α-pentatantalum trisilicide (I4/mcm, No. 140) | rev-vdW-DF2 | volume of the unit cell (Z = 4) 507.2 Å³ | volume per atom 15.85 Å³
CaPd2Si2 (I4/mmm, No. 139) | MACE-MPA-0 (machine-learned potential) | unit-cell volume (Z = 2) 177.1 Å³
BaCo2Ge2 (I4/mmm, No. 139) | r2SCAN | cell volume V 201.8 Å³ | number of formula units Z 2
TiAuAl (F-43m) | r2SCAN | unit cell volume 223.5 Å³ | number of atoms in the cell 12
LiNbO3-type lithium tantalate | PBEsol | cell volume V (hexagonal axes, 30 atoms) 315.8 Å³ | volume per atom 10.53 Å³
Al2Sb4O13 (C2/m, No. 12) | r2SCAN | unit cell volume (Z = 2) 475.0 Å³
MnTi2ZrO6 (R3, No. 146) | PET-OMat-S (machine-learned potential) | cell volume V (hexagonal axes, 30 atoms) 345.6 Å³ | volume per atom 11.52 Å³
CeTa2Ru3 (P4/mmm) | r2SCAN | volume of the unit cell (6 atoms) 103.9 Å³
VPt6Be (Fm-3m) | r2SCAN | unit-cell volume 457.0 Å³ | number of formula units Z 4 | volume per atom 14.28 Å³
zinc-blende ZnSe (F-43m) | PBEsol | unit cell volume (8 atoms) 179.2 Å³
Na2YAgI5Br (P1, No. 1) | MACE-MPA-0 (machine-learned potential) | volume of the conventional unit cell (Z = 1) 399.3 Å³
LaPd2 (P6/mmm, No. 191) | MACE-MPA-0 (machine-learned potential) | cell volume 68.22 Å³ | number of atoms in the cell 3
GeSiCSn (P3m1, No. 156) | MS-B86bl | cell volume 74.97 Å³ | number of atoms in the cell 4
Co2PbF10 (C2, No. 5) | PBE+U | unit cell volume (Z = 2) 387.7 Å³ | volume per atom 14.91 Å³
Zn3MnO4 (I-42m, No. 121) | r2SCAN+U | volume of the conventional unit cell 195.0 Å³ | number of atoms in the cell 16
Sr2B2O5 (strontium pyroborate) (Immm, No. 71) | mBEEF | unit-cell volume 286.9 Å³ | number of formula units Z 2
KSbS2 (C2/c, No. 15) | r2SCAN+rVV10 | unit cell volume 458.4 Å³ | number of atoms in the cell 16
ZrSnO4 (Cmmm, No. 65) | MACE-MPA-0 (machine-learned potential) | cell volume V (Z = 2) 156.5 Å³
Ag2UF6 (P-62m) | r2SCAN | unit-cell volume (Z = 1) 124.4 Å³
Rb2LiCeF6 (Fm-3m) | r2SCAN+U | unit cell volume 662.4 Å³ | number of atoms in the cell 40
Si(BO3)F (R3, No. 146) | r2SCAN | volume of the conventional unit cell (hexagonal axes, 18 atoms) 280.4 Å³ | volume per atom 15.58 Å³
Cd2Pb3S3Se2 (Imm2) | PET-OMat-S (machine-learned potential) | conventional cell volume (Z = 2) 515.9 Å³
YAlC (Cmcm) | rev-vdW-DF2 | cell volume (Z = 4) 212.6 Å³
ZrSiO4 (zirconium silicate) (P21, No. 4) | SevenNet-l3i5 (machine-learned potential) | unit-cell volume (Z = 2) 123.5 Å³